DFT results

Experimentally, unstrained PbSe (Fm-3m) has a hole mass of 0.34 m_e (weighted average).
Task: estimate the LDA result for rock-salt PbSe (Fm-3m, No. 225) ((001) in-plane biaxial strain of +2.25%, no out-of-plane cell relaxation) (remark: doubtful: the gap is so narrow that the bands may be inverted).
Answer: hole mass (harmonic mean over directions) 0.112 m_e

Task: estimate the LDA result for CdCl2-type CdBr<sub>2</sub> (ε = +4.5% along [11-20], all other strain components zero) (remark: doubtful).
Answer: hole mass (harmonic mean over directions) 1.140 m_e

Q: What does RPBE give for Ga3AlN4 (Pm) (-3% biaxial strain in the (001) plane, other dimensions held)?
A: The hole mass (harmonic mean over directions) is 0.603 m_e.

Task: estimate the PBE+D3(BJ) result for AuCu<sub>2</sub>I<sub>3</sub> (P3m1, No. 156) (-1.2% axial strain in the [11-20] direction) (remark: doubtful: the differences between the cells may be largely numerical noise or rounding).
Answer: hole mass (harmonic mean over directions) 0.359 m_e

Task: estimate the r2SCAN+D3(BJ) result for CaBe<sub>2</sub>As<sub>2</sub> (P-3m1, No. 164).
Answer: hole mass (harmonic mean over directions) 0.230 m_e

Task: estimate the optB88-vdW result for Sc<sub>2</sub>GaAlO<sub>6</sub> (Cm, No. 8) (remark: doubtful).
Answer: hole mass (harmonic mean over directions) 1.778 m_e

Q: What does r2SCAN give for rock-salt KBr (Fm-3m, No. 225)?
A: The hole mass (harmonic mean over directions) is 1.412 m_e.

Q: What does LDA give for 1T-SnS<sub>2</sub> ((0001) biaxial strain, ε = -1%)?
A: The hole mass (harmonic mean over directions) is 0.656 m_e, the energy relative to the unstrained cell is 2.155 meV/atom and the mean in-plane stress, positive in tension is -1.629 GPa.

Q: What does PBEsol give for Sr<sub>2</sub>ZrHfO<sub>6</sub> (P4/mcc, No. 124) (remark: doubtful)?
A: The hole mass (harmonic mean over directions) is 2.613 m_e.

Task: estimate the LDA result for Al<sub>2</sub>PSb (P-4m2, No. 115) (+0.75% axial strain in the [001] direction).
Answer: hole mass (harmonic mean over directions) 0.235 m_e, energy relative to the unstrained cell 0.283 meV/atom and uniaxial stress, positive in tension 0.518 GPa

Task: estimate the LDA+SOC result for GaAlP2 (P-4m2) (+2% biaxial strain in the (001) plane).
Answer: hole mass (harmonic mean over directions) 0.285 m_e

Task: estimate the PBE result for layered alpha-LiAlO<sub>2</sub> ((11-20) biaxial strain, ε = +1.6%) (remark: doubtful).
Answer: hole mass (harmonic mean over directions) 1.708 m_e

Task: estimate the rSCAN result for antifluorite Rb<sub>2</sub>Te (remark: doubtful).
Answer: hole mass (harmonic mean over directions) 2.458 m_e

Q: What does LDA give for stishovite (SiO<sub>2</sub>) (P4<sub>2</sub>/mnm, No. 136) (strained +2.25% in shear between [001] and [110])?
A: The hole mass (harmonic mean over directions) is 1.225 m_e, the energy relative to the unstrained cell is 3.038 meV/atom and the shear stress is 5.574 GPa.

Q: What does LDA give for B<sub>2</sub>AsSb (R3m, No. 160) (at p = 2 GPa)?
A: The hole mass (harmonic mean over directions) is 0.229 m_e.

Q: What does PBEsol give for AgNCO (R3m, No. 160) (using the NaNCO cell parameters)?
A: The hole mass (harmonic mean over directions) is 1.147 m_e.

Task: estimate the PBEsol result for CaAlSiH (P3m1, No. 156) ((0001) in-plane biaxial strain of -3%, no out-of-plane cell relaxation) (remark: doubtful: the gap is so narrow that the bands may be inverted).
Answer: hole mass (harmonic mean over directions) 0.256 m_e

Q: What does PBEsol give for antifluorite Li<sub>2</sub>Se ((001) biaxial strain, ε = +1.5%)?
A: The hole mass (harmonic mean over directions) is 0.553 m_e, the shear modulus (Hill average) is 25.99 GPa, the Young's modulus (Hill average) is 61.48 GPa, the energy relative to the unstrained cell is 1.812 meV/atom and the mean in-plane stress, positive in tension is 1.113 GPa.

Q: What does LDA give for LiScS2 (R-3m) (at 2 GPa)?
A: The hole mass (harmonic mean over directions) is 0.477 m_e.

Task: estimate the revPBE result for CaCd<sub>2</sub>P<sub>2</sub> (P-3m1, No. 164) (using the CaZn<sub>2</sub>P<sub>2</sub> cell parameters).
Answer: hole mass (harmonic mean over directions) 0.221 m_e

Task: estimate the r2SCAN result for CdGaS<sub>2</sub>Cl (P2/m, No. 10) (remark: doubtful).
Answer: hole mass (harmonic mean over directions) 0.794 m_e

Task: estimate the PBE result for LiF (Fm-3m, No. 225) ((111) biaxial strain, ε = +1%) (remark: doubtful).
Answer: hole mass (harmonic mean over directions) 2.422 m_e

Q: What does LDA give for PaOBr<sub>3</sub> (C2/m, No. 12) (strained +3.6% in shear between [100] and [010]) (remark: doubtful)?
A: The hole mass (harmonic mean over directions) is 2.013 m_e.

Task: estimate the PBE+D3 result for zinc-blende AlAs (+0.5% axial strain in the [001] direction) (remark: doubtful).
Answer: hole mass (harmonic mean over directions) 0.235 m_e, energy relative to the unstrained cell 0.127 meV/atom and uniaxial stress, positive in tension 0.360 GPa